Calculated properties

r2SCAN+rVV10 gives Cs3TaS4 (Cmc21, #36) a unit cell volume (32 atoms) of 1154 Å³.
HSE gives Gd3RbNa2S6 (C2/m) a volume of the conventional unit cell (24 atoms) of 609.2 Å³.
PET-OMAD-S (machine-learned potential) predicts that Ag6PAs (P4/mmm, #123) has a unit cell volume of 132.5 Å³ and a number of formula units Z of 1.
r²SCAN predicts that KFe8Sc15S32 (R-3m, #166) has a volume of the unit cell (hexagonal axes) of 3513 Å³, a number of formula units Z of 3 and a volume per atom of 20.91 Å³.
HSE06+D3 predicts that NH4InCl4 (I41/a) has a conventional cell volume (Z = 4) of 735.6 Å³ and a volume per atom of 18.39 Å³.
DFT-LDA gives Nb2Se3S (P3m1, #156) a volume of the unit cell (6 atoms) of 121.3 Å³ and a volume per atom of 20.21 Å³.
DFT-LDA predicts that HfMo4Se9Te (P3m1) has a unit cell volume of 300.5 Å³ and a number of atoms in the cell of 15.
r2SCAN+rVV10 predicts that Ti3TaMoAl (I4/mmm, #139) has a unit cell volume of 394.6 Å³ and a number of formula units Z of 4.
GGA-PBEsol gives Mn6SnGeC2 (P4/mmm) a conventional cell volume (10 atoms) of 109.2 Å³ and a volume per atom of 10.92 Å³.
Stillinger-Weber (force field) predicts that CdZnS2 (P3m1, #156) has a unit cell volume of 354.3 Å³, a number of formula units Z of 4 and a volume per atom of 22.14 Å³.
HSE gives BaTl2Se2O8 (R-3m, #166) a unit-cell volume (hexagonal axes) of 694.8 Å³ and a number of formula units Z of 3.
r²SCAN gives CaBiF6 (R-3, #148) a unit-cell volume (hexagonal axes) of 425.5 Å³ and a number of atoms in the cell of 24.
rMS-RPBEl predicts that PtPdAgIn (Pmmm, #47) has a cell volume V of 66.05 Å³ and a number of atoms in the cell of 4.
GGA-PBEsol gives antiperovskite Fe3AlC a volume of the unit cell (Z = 1) of 51.17 Å³ and a volume per atom of 10.23 Å³.
SevenNet-0 (machine-learned potential) gives RhRu3 (P-6m2, #187) a volume of the conventional unit cell (4 atoms) of 56.13 Å³.
r2SCAN+rVV10 gives Rb2Tl8S5 (P1, #1) a cell volume V (Z = 1) of 450.8 Å³.
GGA-PBE gives NiAgCu2 (P-3m1, #164) a unit cell volume of 52.92 Å³ and a number of formula units Z of 1.
MACE-MPA-0 (machine-learned potential) predicts that In2Al5P5N2 (R3m, #160) has a volume of the conventional unit cell (hexagonal axes) of 809.0 Å³ and a number of atoms in the cell of 42.
MACE-MPA-0 (machine-learned potential) gives AgNi4Sn (F-43m, #216) a volume of the unit cell of 323.3 Å³, a number of atoms in the cell of 24 and a volume per atom of 13.47 Å³.
MEAM (force field) predicts that Ti2NiAl (I4/mmm, #139) has a conventional cell volume (Z = 4) of 232.1 Å³ and a volume per atom of 14.50 Å³.
r²SCAN predicts that K2SbBr5 (C2, #5) has a volume of the unit cell (16 atoms) of 686.5 Å³.
r²SCAN predicts that HgBe3S3Te (R3m, #160) has a unit cell volume (hexagonal axes, Z = 3) of 460.8 Å³.
r2SCAN+U gives NaCeMnWO6 (R3m) a unit cell volume (hexagonal axes) of 387.6 Å³ and a number of atoms in the cell of 30.
r²SCAN predicts that PtNi2 (C2/m, #12) has a unit cell volume of 147.9 Å³, a number of formula units Z of 4 and a volume per atom of 12.32 Å³.
r²SCAN predicts that L12 ScAl3 (Pm-3m, #221) has a unit cell volume of 68.23 Å³ and a number of formula units Z of 1.
vdW-DF2 predicts that Ba2LaCo3O7 (Pmmm, #47) has a unit cell volume (Z = 1) of 193.2 Å³.
r²SCAN gives Ta4Ru5In (P4/mmm) a unit cell volume of 159.1 Å³, a number of atoms in the cell of 10 and a volume per atom of 15.91 Å³.
r²SCAN predicts that LaZn4Si3 (P4/mmm, #123) has a cell volume of 143.1 Å³ and a number of atoms in the cell of 8.
r²SCAN gives CaLa2S4 (I-42d, #122) a unit cell volume (Z = 4) of 660.0 Å³ and a volume per atom of 23.57 Å³.
GGA-PBEsol predicts that Ga4P3As (Cm, #8) has a cell volume V of 331.6 Å³ and a number of formula units Z of 2.
rVV10 gives Ti6Te3Se (Amm2, #38) a unit-cell volume (20 atoms) of 436.7 Å³.
GGA-PBE gives GeO2 (Pccn, #56) a conventional cell volume (24 atoms) of 401.3 Å³.